- Y4Sc3InN8 (space group R3m), neutral Y vacancy (site 4 of 4), 48-atom cell: r2SCAN+rVV10 (remark: doubtful: the moment doesn't fit the electron count, so bands are partly filled on this k-mesh) total spin moment per cell 2.125 μB, highest spin moment of any atom 0.355 μB
- K2Co3AcF12 (space group R-3): HSE06 theoretical bandgap E_g for a single spin orientation 6.95 eV
- Gd2OsAg (space group P4/mmm): r2SCAN theoretical electronic band gap 0.0 eV
- BaSbO2At (space group Cmcm): r2SCAN+rVV10 shifted to the HSE06 gap n_a(589 nm) 2.25, real part of the refractive index for E ∥ b at 589 nm 2.20, real part of the refractive index for E ∥ c at 589 nm 2.29
- Li3Ag2O4 (space group C2/m): BEEF-vdW theoretical electronic band gap 0.0 eV
- Ti6C3N2 (space group C2/m): r2SCAN lattice constant a 5.283 Å, lattice parameter b 9.117 Å, c-axis length 5.244 Å, density ρ 4.903 g/cm³, mean nearest-neighbor separation 2.062 Å, lattice parameter β (conventional cell) 109.6 deg
- Ni4Si (space group P4/nmm), using the Pt4Si cell parameters: GAM DOS within ~0.2 eV of E_F 1.476 states/eV per atom, spin polarisation in the vicinity of the Fermi level -68.11 %, highest spin moment of any atom 0.793 μB
- Tc3Se4I (space group P21/c), point defect F_I: HSE06 (0/-) level relative to the valence band maximum 1.39 eV, (0/-) level's depth below the conduction band minimum 0.05 eV
- CeTeCl (space group P4/nmm), at 300 K: r2SCAN+rVV10 cubic anharmonic force as a percentage of the harmonic force at classical thermal displacements 16, 100 × τ_4ph⁻¹/τ_total⁻¹ for heat-carrying modes 8, percent of lattice heat conduction due to interband phonon tunneling 3
- Mg3Ga8 (space group C2/m): r2SCAN bulk modulus K 58 GPa
- HfSnF6 (space group Fm-3m): r2SCAN (remark: has imaginary modes) wavenumber of the highest-lying longitudinal polar phonon 553 cm-1
- CrTeI (space group R3m): r2SCAN+rVV10 E_f -0.5 eV per atom